| Crystal | Space group | Theory | Result |
|---|---|---|---|
| V2RuN | R3m | r2SCAN meta-GGA | V 3d partial density of states at the Fermi level per eV per V atom 0.68; Ru 4d partial density of states at the Fermi level per eV per Ru atom 0.52; N 2p partial density of states at the Fermi level per eV per N atom 0.052 |
| CsSrVI6 | #5 | r2SCAN+U+rVV10 | local magnetic moment on V 2.01 μB |